First-principles data

At the DFT (r2SCAN) level, monoclinic UMn2Li3S6 in #12 shows a largest spin magnetic moment in an atom-centered sphere of 4.32 Bohr magnetons.
According to DFT (r2SCAN), CoCuZnGa in P4mm has a largest spin magnetic moment in an atom-centered sphere of 1.14 Bohr magnetons.
At the the study of a defect in DD-RSH-CAM (with r²SCAN+rVV10's lattice and size correction) level, H at an interstitial site (H<sub>i</sub>) in In<sub>2</sub>AlAs<sub>3</sub> in Cmc2<sub>1</sub> shows a DD-RSH-CAM donor transition level below the conduction band minimum of 0.39 eV, an acceptor charge transition level (CTL) of the defect above E<sub>V</sub> in DD-RSH-CAM of 1.01 eV, a min(E<sub>T</sub> − E<sub>V</sub>, E<sub>C</sub> − E<sub>T</sub>) for the deepest defect level in DD-RSH-CAM of 0.39 eV and a ΔE<sub>form</sub>(H_i, q = +1, E<sub>F</sub> = E<sub>VBM</sub>) from DD-RSH-CAM with a H<sub>2</sub>(g) reservoir of 1.04 eV.
At the HSE06+D3 level, RbNaTe in P4/nmm shows a formation enthalpy of -1.2 eV atom⁻¹.
According to DFT (r2SCAN), ZrTcO<sub>4</sub> in I4<sub>1</sub>md has an energy gain of noncollinear order over the lowest collinear state of 0.0 meV per magnetic atom, an energy gain of noncollinear order at fixed geometry of 0.0 meV per magnetic atom, a noncoplanar stabilization energy relative to the most stable coplanar or collinear spin configuration of 0.0 meV per magnetic atom, an energy gain of the lowest magnetic state found (collinear or noncollinear) over the trial's own order of 0.0 meV per magnetic atom, a net magnetization per magnetic atom after relaxation of the spin directions of 0.00 Bohr magnetons and a μ₀M (noncollinearity allowed) of 0.00 T.
At the a test of r²SCAN+rVV10's magnetic order (no splitting calculated) level, ErCoO<sub>3</sub> perovskite (remark: not an altermagnet) shows an average altermagnetic spin splitting (HSE06) of 0.000 eV.
According to r²SCAN+rVV10, Tl<sub>2</sub>Pb<sub>2</sub>InBr<sub>7</sub> in Imm2 has an average QTAIM charge of Tl of 0.69 e, an average QTAIM charge of Pb of 1.17 e, an average QTAIM charge of In of 0.77 e and an average QTAIM charge of Br of -0.64 e.
According to r²SCAN+U, Sc4V2O9 in P-3c1 has a r.m.s. amplitude of thermal vibration of Sc along the c-axis at T = 298 K of 0.067 angstrom, an rms displacement of Sc perpendicular to c at 298 K of 0.066 angstrom, a r.m.s. amplitude of thermal vibration of V along the c-axis at T = 298 K of 0.063 angstrom, an rms displacement of V perpendicular to c at 298 K of 0.063 angstrom, a r.m.s. amplitude of thermal vibration of O along the c-axis at T = 298 K of 0.080 angstrom and an rms displacement of O perpendicular to c at 298 K of 0.075 angstrom.
According to DFT (r2SCAN), Al(H<sub>2</sub>PO<sub>2</sub>)<sub>3</sub> in C2/c has a hole effective mass at 9 degrees from the direction perpendicular to the ab plane of 5.4 m_0, a m<sub>h</sub>* (∥ b) of 8.1 m_0 and a m<sub>h</sub>* (9° from a) of 25 m_0.
At the DFT (r2SCAN) level, YNi<sub>12</sub>B<sub>6</sub> in R-3m shows a C<sub>abs</sub>/V of a small sphere in water (400–700 nm) of 21 μm²/μm³ and a C<sub>abs</sub>/V of a small sphere in water (700–1350 nm) of 5.2 μm²/μm³.
According to DFT (r2SCAN), ErFeO<sub>3</sub> orthoferrite has a ⟨μ<sub>spin</sub>(Fe)⟩ including induced moments of 4.73 Bohr magnetons.
According to DFT (r2SCAN), Y<sub>6</sub>Ru<sub>5</sub>In in Cmmm has a distance between the nearest yttrium and ruthenium atoms of 2.89 angstrom and a distance between the nearest yttrium and indium atoms of 3.06 angstrom.